Computed values

r²SCAN run on WTa2Pt (P4/mmm), on the lattice of WMo2Pt (remark: doubtful) finished: avg. Fermi velocity vF = 4.726 10⁵ m/s
PBEsol run on AlCoIrTi (F-43m), at a pressure of 8 GPa finished: avg. Fermi velocity vF = 3.288 10⁵ m/s, largest on-site spin moment = 0.901 μB
LDA run on InAuSb2 (P4/mmm) (remark: doubtful) finished: avg. Fermi velocity vF = 7.774 10⁵ m/s
PBEsol run on CuCa2 (I4/mmm) finished: avg. Fermi velocity vF = 4.246 10⁵ m/s, Voigt–Reuss–Hill shear modulus = 15.35 GPa, polycrystalline Young's modulus (Hill) = 39.04 GPa, elastic stiffness coefficient c11 = 57.30 GPa, elastic stiffness coefficient c12 = 15.83 GPa, elastic stiffness coefficient c13 = 16.45 GPa
GW (G₀W₀@PBEsol) run on CdPd (Pm-3m) (remark: doubtful) finished: avg. Fermi velocity vF = 8.793 10⁵ m/s
rSCAN run on GaAuYLi (F-43m) (remark: doubtful) finished: avg. Fermi velocity vF = 6.738 10⁵ m/s
HSE12 run on InSc2Ag (P4/mmm) (remark: doubtful) finished: avg. Fermi velocity vF = 6.059 10⁵ m/s